First-principles data

We ran r2SCAN meta-GGA on Y3O2N (Pnma) and found that its reflectivity for light of wavelength 450 nm is 64 %, its reflectivity for light of wavelength 550 nm is 85 %, its reflectivity for light of wavelength 633 nm is 90 % and its reflectivity for light of wavelength 650 nm is 91 %. We ran r2SCAN meta-GGA on ThGeS (I4/mmm) and found that its reflectivity for light of wavelength 450 nm is 37 %, its reflectivity for light of wavelength 550 nm is 38 %, its reflectivity for light of wavelength 633 nm is 39 % and its reflectivity for light of wavelength 650 nm is 39 %. We ran r2SCAN meta-GGA on Ca2Ir4CuGe3 (P-4m2) and found that its reflectivity for light of wavelength 450 nm is 47 %, its reflectivity for light of wavelength 550 nm is 58 %, its reflectivity for light of wavelength 633 nm is 57 % and its reflectivity for light of wavelength 650 nm is 57 %. When Sr2RhGe (R3m) is calculated with r2SCAN+rVV10, the reflectivity for light of wavelength 450 nm is 51 %, the reflectivity for light of wavelength 550 nm is 41 %, the reflectivity for light of wavelength 633 nm is 60 % and the reflectivity for light of wavelength 650 nm is 64 %. When Zr3Ru4P4 (Immm) is calculated with r2SCAN meta-GGA, the reflectivity for light of wavelength 450 nm is 49 %, the reflectivity for light of wavelength 550 nm is 48 %, the reflectivity for light of wavelength 633 nm is 51 % and the reflectivity for light of wavelength 650 nm is 52 %. When ScZrInAl (P4mm) is calculated with r2SCAN meta-GGA, the reflectivity for light of wavelength 450 nm is 49 %, the reflectivity for light of wavelength 550 nm is 47 %, the reflectivity for light of wavelength 633 nm is 49 % and the reflectivity for light of wavelength 650 nm is 49 %. When SrMgSn (P4/nmm) is calculated with r2SCAN meta-GGA, the reflectivity for light of wavelength 450 nm is 54 %, the reflectivity for light of wavelength 550 nm is 58 %, the reflectivity for light of wavelength 633 nm is 51 % and the reflectivity for light of wavelength 650 nm is 51 %. When Hf3Bi (Cmcm) is calculated with r2SCAN meta-GGA, the reflectivity for light of wavelength 450 nm is 49 %, the reflectivity for light of wavelength 550 nm is 51 %, the reflectivity for light of wavelength 633 nm is 52 % and the reflectivity for light of wavelength 650 nm is 52 %. When Sr2Mg3In4Al (P-4m2) is calculated with r2SCAN meta-GGA, the reflectivity for light of wavelength 450 nm is 64 %, the reflectivity for light of wavelength 550 nm is 58 %, the reflectivity for light of wavelength 633 nm is 52 % and the reflectivity for light of wavelength 650 nm is 52 %. We ran r2SCAN meta-GGA on Ca2Sc4P3O2 (I4/mmm) and found that its reflectivity for light of wavelength 450 nm is 23 %, its reflectivity for light of wavelength 550 nm is 17 %, its reflectivity for light of wavelength 633 nm is 21 % and its reflectivity for light of wavelength 650 nm is 24 %. We ran r2SCAN meta-GGA on Hf2ZnAs (P21/m) and found that its reflectivity for light of wavelength 450 nm is 43 %, its reflectivity for light of wavelength 550 nm is 45 %, its reflectivity for light of wavelength 633 nm is 48 % and its reflectivity for light of wavelength 650 nm is 49 %. We ran r2SCAN meta-GGA on CaZn3Al (I4mm) and found that its reflectivity for light of wavelength 450 nm is 50 %, its reflectivity for light of wavelength 550 nm is 65 %, its reflectivity for light of wavelength 633 nm is 64 % and its reflectivity for light of wavelength 650 nm is 67 %. When LaNi2Pt3 (P6/mmm) is calculated with r2SCAN meta-GGA, the reflectivity for light of wavelength 450 nm is 60 %, the reflectivity for light of wavelength 550 nm is 60 %, the reflectivity for light of wavelength 633 nm is 65 % and the reflectivity for light of wavelength 650 nm is 65 %. When BaSr3Ag (Pm-3m) is calculated with r2SCAN meta-GGA, the reflectivity for light of wavelength 450 nm is 43 %, the reflectivity for light of wavelength 550 nm is 59 %, the reflectivity for light of wavelength 633 nm is 54 % and the reflectivity for light of wavelength 650 nm is 55 %. When Ca2ScS3 (P-3m1) is calculated with r2SCAN meta-GGA, the reflectivity for light of wavelength 450 nm is 12 %, the reflectivity for light of wavelength 550 nm is 4 %, the reflectivity for light of wavelength 633 nm is 15 % and the reflectivity for light of wavelength 650 nm is 17 %. When CuRuO4 (I41/a) is calculated with r2SCAN+U+rVV10, the reflectivity for light of wavelength 450 nm is 27 %, the reflectivity for light of wavelength 550 nm is 37 %, the reflectivity for light of wavelength 633 nm is 38 % and the reflectivity for light of wavelength 650 nm is 37 %. We ran r2SCAN meta-GGA on Cu2CoTe3 (C2/m) and found that its reflectivity for light of wavelength 450 nm is 37 %, its reflectivity for light of wavelength 550 nm is 42 %, its reflectivity for light of wavelength 633 nm is 49 % and its reflectivity for light of wavelength 650 nm is 48 %. We ran r2SCAN+rVV10 on Ag2Sb3Te3Se2 (I4/mmm) and found that its reflectivity for light of wavelength 450 nm is 67 %, its reflectivity for light of wavelength 550 nm is 68 %, its reflectivity for light of wavelength 633 nm is 67 % and its reflectivity for light of wavelength 650 nm is 67 %. We ran r2SCAN meta-GGA on FeAgAl2 (P4/mmm) and found that its reflectivity for light of wavelength 450 nm is 49 %, its reflectivity for light of wavelength 550 nm is 43 %, its reflectivity for light of wavelength 633 nm is 52 % and its reflectivity for light of wavelength 650 nm is 54 %. When La2Pd2Sn (P4/mbm) is calculated with r2SCAN meta-GGA, the reflectivity for light of wavelength 450 nm is 44 %, the reflectivity for light of wavelength 550 nm is 41 %, the reflectivity for light of wavelength 633 nm is 48 % and the reflectivity for light of wavelength 650 nm is 49 %. When AuHfN (R-3m) is calculated with r2SCAN meta-GGA, the reflectivity for light of wavelength 450 nm is 40 %, the reflectivity for light of wavelength 550 nm is 58 %, the reflectivity for light of wavelength 633 nm is 53 % and the reflectivity for light of wavelength 650 nm is 51 %. When Ca5ZnPb3 (P63/mcm) is calculated with r2SCAN meta-GGA, the reflectivity for light of wavelength 450 nm is 55 %, the reflectivity for light of wavelength 550 nm is 54 %, the reflectivity for light of wavelength 633 nm is 52 % and the reflectivity for light of wavelength 650 nm is 52 %. When Y3RhZn (Fmmm) is calculated with r2SCAN meta-GGA, the reflectivity for light of wavelength 450 nm is 43 %, the reflectivity for light of wavelength 550 nm is 52 %, the reflectivity for light of wavelength 633 nm is 57 % and the reflectivity for light of wavelength 650 nm is 58 %. We ran r2SCAN meta-GGA on Hf4Zn2CN (P-3m1) and found that its reflectivity for light of wavelength 450 nm is 44 %, its reflectivity for light of wavelength 550 nm is 46 %, its reflectivity for light of wavelength 633 nm is 50 % and its reflectivity for light of wavelength 650 nm is 49 %. We ran r2SCAN meta-GGA on rock-salt titanium nitride and found that its reflectivity for light of wavelength 450 nm is 18 %, its reflectivity for light of wavelength 550 nm is 73 %, its reflectivity for light of wavelength 633 nm is 86 % and its reflectivity for light of wavelength 650 nm is 88 %. When Rh2GaAl (P4/mmm) is calculated with r2SCAN meta-GGA, the reflectivity for light of wavelength 450 nm is 45 %, the reflectivity for light of wavelength 550 nm is 42 %, the reflectivity for light of wavelength 633 nm is 45 % and the reflectivity for light of wavelength 650 nm is 45 %. When Sr2Pd2As (C2/m) is calculated with r2SCAN+rVV10, the reflectivity for light of wavelength 450 nm is 44 %, the reflectivity for light of wavelength 550 nm is 45 %, the reflectivity for light of wavelength 633 nm is 42 % and the reflectivity for light of wavelength 650 nm is 42 %. When ZrIr4Ga3 (P4/mmm) is calculated with r2SCAN meta-GGA, the reflectivity for light of wavelength 450 nm is 48 %, the reflectivity for light of wavelength 550 nm is 49 %, the reflectivity for light of wavelength 633 nm is 49 % and the reflectivity for light of wavelength 650 nm is 49 %. When Ni2AlSi (P63/mmc) is calculated with r2SCAN meta-GGA, the reflectivity for light of wavelength 450 nm is 45 %, the reflectivity for light of wavelength 550 nm is 50 %, the reflectivity for light of wavelength 633 nm is 49 % and the reflectivity for light of wavelength 650 nm is 49 %. We ran r2SCAN meta-GGA on Am2CrGa6 (Fm-3m) and found that its reflectivity for light of wavelength 450 nm is 49 %, its reflectivity for light of wavelength 550 nm is 56 %, its reflectivity for light of wavelength 633 nm is 56 % and its reflectivity for light of wavelength 650 nm is 56 %. We ran r2SCAN meta-GGA on MgTiPtCu (F-43m) and found that its reflectivity for light of wavelength 450 nm is 35 %, its reflectivity for light of wavelength 550 nm is 58 %, its reflectivity for light of wavelength 633 nm is 55 % and its reflectivity for light of wavelength 650 nm is 56 %. We ran r2SCAN meta-GGA on LaPt4ZnAl2 (R-3m) and found that its reflectivity for light of wavelength 450 nm is 51 %, its reflectivity for light of wavelength 550 nm is 67 %, its reflectivity for light of wavelength 633 nm is 69 % and its reflectivity for light of wavelength 650 nm is 69 %.